Calculated properties

| compound | space group | system | method | remark | result |
|---|---|---|---|---|---|
| Cu3SeI | P1 | - | r2SCAN+rVV10 shifted to the HSE06 gap | - | refractive index at long wavelengths 2.83; electronic permittivity 7.99; refractive index at 589 nm 3.07; birefringence at long wavelengths 0.247; birefringence at 589 nm 0.535; onset of direct absorption at 1 per μm 1.31 eV |
| GeS$_{2}$ (germanium disulfide) | I$\bar{4}$2d | +2.4% biaxial strain in (110), no Poisson relaxation | PBEsol | - | lowest optical phonon at the zone centre (negative if imaginary) 82.51 cm⁻¹ |
| ZnInGaO$_{4}$ (indium gallium zinc oxide) | R3m | As$_{\mathrm{O}}$, lattice site 3a (0 0 0.36), growth environment most favourable for its incorporation | r2SCAN with HSE06 band edges | further charges may be stable | formation energy with Fermi level at valence band top (charge +3) -2.07 eV; formation energy with Fermi level at valence band top (charge 0) 3.81 eV; formation energy with Fermi level at valence band top (charge -1) 6.44 eV |
| SrAl$_{2}$SiO$_{3}$N$_{2}$ | P2$_{1}$2$_{1}$2$_{1}$ | - | r2SCAN | signs depend on the cell's orientation | piezoelectric strain coefficient (d14) 3.5 pC/N; piezoelectric strain coefficient (d25) 4.0 pC/N; piezoelectric strain coefficient (d36) -0.3 pC/N |
| CuGaO | P4/nmm | - | r2SCAN | - | volume 12.1 Å³/atom |
| CoIr6Pt | C2/m | - | r2SCAN | - | elastic constant (C11) 594 GPa; elastic constant (C12) 241 GPa; elastic constant (C13) 187 GPa; elastic constant (C22) 524 GPa; elastic constant (C23) 241 GPa; elastic constant (C33) 576 GPa |
| SrPdTe | P6$_{3}$/mmc | - | r2SCAN+rVV10 | - | bulk over shear modulus 2.15; longitudinal sound speed 3.83 km/s; transverse sound speed 2.05 km/s; mean sound speed 2.29 km/s; Debye temperature 230 K; minimum lattice thermal conductivity 0.50 W/(m K) |
| BaIr$_{2}$In$_{3}$ | Cmcm | - | r2SCAN | - | mean Bader basin volume (Ba) 28.2 Å³; mean Bader basin volume (Ir) 24.8 Å³; mean Bader basin volume (In) 21.2 Å³ |
| Ag6SnSb | Pmm2 | - | r2SCAN | - | calculated band gap with spin-orbit coupling 0.00 eV |
| CrFeAlB$_{2}$ | Amm2 | - | r2SCAN | - | resistivity times mean free path along worst axis 76.0 ×10⁻¹⁶ Ω m²; spin polarisation of current 70 % |
| BaAgIn$_{2}$Sn | I4mm | - | r2SCAN | - | colour CIELAB (L*) 81; colour CIELAB (a*) 4; colour CIELAB (b*) -4; colour CIELAB (C*) 6 |
| CaPd4Pt2 | I4/mmm | - | r2SCAN | - | quadrupole coupling size (Pd) 65.9 MHz; highest NQR line (Pd) 18.2 MHz |
| La2Rh3 | Cmce | - | r2SCAN | - | field gradient Vzz (La) -5.66 ×10²¹ V/m²; field gradient's asymmetry (La) 0.81; quadrupole coupling size (La) 28.2 MHz; highest NQR line (La) 5.62 MHz |
| Zr$_{6}$RuSe$_{2}$ | P$\bar{6}$2m | - | r2SCAN | - | absorption of a small sphere in water (400 to 700 nm) 14 μm²/μm³; absorption of a small sphere in water (700 to 1350 nm) 3.7 μm²/μm³ |
| Sc$_{2}$ZnGeN$_{4}$ | I$\bar{4}$ | - | r2SCAN | - | lowest optical phonon at the zone centre (negative if imaginary) 176.9 cm⁻¹; mean electronic relative permittivity 6.072; long-wavelength refractive index (mean over directions) 2.464; birefringence (extraordinary less ordinary index) -0.004 |
| Ba$_{2}$BiScO$_{5}$ | Cmc2$_{1}$ | p-type transport | HSE06 + spin-orbit coupling | The holes are so heavy that they may hop rather than move in bands, which the calculation assumes | Seebeck coefficient at 900 K (doping 1e+18 per cm³) 838 μV/K; Seebeck coefficient at 900 K (doping 1e+19 per cm³) 640 μV/K; Seebeck coefficient at 900 K (doping 1e+20 per cm³) 441 μV/K; Seebeck coefficient at 900 K (doping 1e+21 per cm³) 240 μV/K |
| Ba$_{2}$MgBi$_{2}$ | Cmc2$_{1}$ | - | r2SCAN+rVV10 | - | hole mass (along a) 0.28 m_e; hole mass (along b) 0.75 m_e; hole mass (along c) 0.98 m_e |
| Cs$_{2}$NbF$_{6}$ | Cmcm | - | HSE06 | - | calculated least direct gap 2.39 eV |
| CaV$_{2}$O$_{6}$ (calcium metavanadate) | C2/m | Pb$_{\mathrm{V}}$, substituted fraction x = 1/6 | PBEsol | - | net spin moment of the cell 1 μB; largest spin moment on one atom 0.653 μB |
| Na$_{4}$MgTeO$_{6}$ | C2 | v$_{\mathrm{Na}}$, lattice site 2a (0 0 0), growth environment most favourable for its incorporation | r2SCAN with HSE06 band edges | further charges may be stable | formation energy with Fermi level at valence band top (charge +1) 2.09 eV; formation energy with Fermi level at valence band top (charge 0) 1.52 eV; formation energy with Fermi level at valence band top (charge -1) 3.20 eV |
| ordered Mg$_{0.125}$Zn$_{0.875}$O | P3m1 | - | r2SCAN | signs depend on the cell's orientation | electrons' part of the Pockels coefficient (r33) 3.75 pm/V; electrons' part of the Pockels coefficient (r13) -1.42 pm/V; electrons' part of the Pockels coefficient (r51) -1.40 pm/V; electrons' part of the Pockels coefficient (r22) 0.23 pm/V |
| Y6AlGe2S14 | P3 | - | HSE06 | - | calculated band gap with spin-orbit coupling 1.93 eV |
| Li$_{4}$CuPu$_{3}$Se$_{8}$ | C2/m | - | r2SCAN | - | electrons per atom (filled shells, Cu 3d) 9.6; band centre from the Fermi level (filled shells, Cu 3d) -2.48 eV; electrons per atom (filled shells, Pu 6d) 2.2; electrons per atom (filled shells, Pu 5f) 5.3; band centre from the Fermi level (filled shells, Pu 5f) -1.21 eV; electrons per atom (filled shells, Se 4p) 4.7 |
| AuAsO$_{2}$ | C2 | at 600 kelvin | r2SCAN+rVV10 | - | median speed (heat carriers along the best direction) 1.5 km/s; median lifetime (heat carriers along the best direction) 3.5 ps |